Computed values

According to PET-MAD-S 1.6+D3(BJ) (machine-learned potential), Po3S4Se2 (space group P1, #1) has a cell volume of 249.5 Å³ and a number of formula units Z of 1.
According to DFT-PBEsol, MoPdTaTi (space group P4mm, #99) has a unit-cell volume (4 atoms) of 63.22 Å³ and a volume per atom of 15.81 Å³.